First-principles data

Crystal & Symmetry & Method & Formation energy [eV per atom] & experiment \\
\hline
CdTiTeO6 & P312 & MS0 & -1.92 & - \\
SnLaC & P4/nmm & HSE06 hybrid DFT & 0.41 & - \\
Mg$_2$HoS$_3$ & P$\bar{3}$m1 & r²SCAN+rVV10 & -1.83 & - \\
Cu$_2$BaO$_4$ & Cmmm & r²SCAN+rVV10 & -1.47 & - \\
zinc blende copper(I) chloride & F$\bar{4}$3m & r2SCAN meta-GGA & -0.55 & formation enthalpy = -0.705 eV/atom (298 K) \\
ZnSc$_2$GeO$_6$ & R3 & r²SCAN+D3(BJ)-ATM & -2.80 & - \\
GaRbAsH & P3m1 & WC & -0.36 & - \\
MoTa$_2$S$_2$Se$_4$ & P3m1 & DFT-LDA & -0.88 & - \\